Simulation summary

## Ta3Sn (space group Pm-3n)
PBEsol results
unit cell volume (8 atoms): 145.7 Å³

## hafnium tetrachloride (HfCl4) (space group P2/c)
r2SCAN+rVV10 results
conventional cell volume: 268.3 Å³
number of formula units Z: 2

## Ru-Al compound Ru4Al13 (space group C2/m)
r²SCAN results
cell volume (102 atoms): 1566 Å³

## Ca2Ni2O5 (calcium nickel oxide) (space group P4/mmm)
HSE06 results
conventional cell volume: 98.42 Å³
number of atoms in the cell: 9
volume per atom: 10.94 Å³

## GeTe (space group I4/m)
rVV10 results
volume of the conventional unit cell: 564.2 Å³
number of atoms in the cell: 16
volume per atom: 35.26 Å³

## KNaCdSn (space group F-43m)
PET-MAD-S 1.6 (machine-learned potential) results
cell volume: 431.5 Å³
number of formula units Z: 4

## TiZr4 (space group R-3m)
HSE06 results
unit cell volume (hexagonal axes): 328.5 Å³
number of formula units Z: 3
volume per atom: 21.90 Å³

## GaInNSb (space group P3m1)
PBE+D3(BJ) results
unit-cell volume: 88.12 Å³
number of atoms in the cell: 4

## K2PtAs2 (potassium platinum arsenide) (space group Cmmm)
r2SCAN+rVV10 results
unit cell volume: 270.8 Å³
number of atoms in the cell: 10
volume per atom: 27.08 Å³

## Y-Au-Ag compound YAuAg (space group Cmcm)
PBEsol results
cell volume (12 atoms): 249.6 Å³

## cubic spinel cadmium indate
PBEsol results
volume of the unit cell (Z = 8): 792.8 Å³

## TaNb2N3 (tantalum niobium nitride) (space group P2_1/m)
PET-OMat-S (machine-learned potential) results
unit cell volume (Z = 2): 131.6 Å³

## CaPd3P (space group Aea2)
r²SCAN results
unit-cell volume (Z = 8): 712.8 Å³
volume per atom: 17.82 Å³

## Co-Cu-Al compound CoCuAl (space group F-43m)
PBEsol results
unit cell volume: 164.1 Å³
number of atoms in the cell: 12
volume per atom: 13.67 Å³

## BaBi2O6 (barium bismuth oxide) (space group P-31m)
r2SCANh results
unit cell volume (9 atoms): 155.7 Å³
volume per atom: 17.30 Å³

## MgS2Te2Zn3 (space group R3m)
OFR2 results
cell volume V (hexagonal axes): 584.8 Å³
number of formula units Z: 3
volume per atom: 24.37 Å³

## Mg2ZnV2O8 (magnesium zinc vanadium oxide) (space group P2_1)
HSE06 results
volume of the unit cell (Z = 2): 351.8 Å³
volume per atom: 13.53 Å³

## MgCd2O3 (magnesium cadmium oxide) (space group P-3m1)
PBEsol+U results
cell volume V (Z = 1): 70.87 Å³

## Ta2VMoGa2 (space group P-4m2)
PBEsol results
conventional cell volume (6 atoms): 92.42 Å³

## Br5IK2Zr (space group I4mm)
r²SCAN results
volume of the conventional unit cell (18 atoms): 647.9 Å³

## Sc6In2O (scandium indium oxide) (space group P-3m1)
r2SCAN+rVV10 results
conventional cell volume (Z = 1): 179.5 Å³

## Ca-Cu-In compound CaCuIn4 (space group Cmcm)
r²SCAN results
unit-cell volume: 554.9 Å³
number of formula units Z: 4

## Rb3TaO8 (rubidium tantalum oxide) (space group I-42m)
PET-MAD-S 1.6 (machine-learned potential) results
cell volume V: 401.4 Å³
number of atoms in the cell: 24

## GeO6Sr2Zr (space group Fm-3m)
r²SCAN results
conventional cell volume (Z = 4): 498.0 Å³

## Ca2CrRuO6 (calcium chromium ruthenium oxide) (space group P2_1/c)
r²SCAN results
volume of the conventional unit cell (20 atoms): 220.0 Å³

## HgCdSe2 (mercury cadmium selenide) (space group Pna2_1)
r2SCAN+rVV10 results
unit-cell volume: 459.4 Å³
number of formula units Z: 4
volume per atom: 28.71 Å³

## scheelite-type zirconium germanate
RPBE results
cell volume V (Z = 4): 264.2 Å³
volume per atom: 11.01 Å³

## KSrTiRuO6 (space group Pmmm)
r²SCAN results
unit cell volume: 118.7 Å³
number of formula units Z: 1

## Sr2RuTaO6 (strontium ruthenium tantalum oxide) (space group P4/mmm)
PBEsol results
unit cell volume: 125.8 Å³
number of atoms in the cell: 10

## In3Ga2AlP6 (indium gallium aluminum phosphide) (space group C222)
GFN1-xTB (tight binding) results
unit cell volume: 573.7 Å³
number of atoms in the cell: 24
volume per atom: 23.91 Å³

## magnesium orthosilicate (Mg2SiO4) (space group P-3m1)
vdW-DF2 results
volume of the unit cell (Z = 2): 153.7 Å³

## Mg4ZnTe5 (space group I-4)
r2SCAN+rVV10 results
conventional cell volume: 646.0 Å³
number of atoms in the cell: 20
volume per atom: 32.30 Å³